| Formula | Space group | Theory | Result |
|---|---|---|---|
| Cr<sub>2</sub>Ni<sub>9</sub>Pd | P4/mmm | r2SCAN meta-GGA | states at the Fermi level per eV per atom of its element (Cr 3d) 1.06; states at the Fermi level per eV per atom of its element (Ni 3d) 0.96; states at the Fermi level per eV per atom of its element (Pd 4d) 0.48 |
| Sr<sub>2</sub>MgIn<sub>3</sub> | Cm | r2SCAN meta-GGA | interband ε2 (0.5 eV) 23; interband ε2 (0.75 eV) 28; interband ε2 (1 eV) 23; interband ε2 (1.25 eV) 19; interband ε2 (1.5 eV) 28; interband ε2 (2 eV) 26 |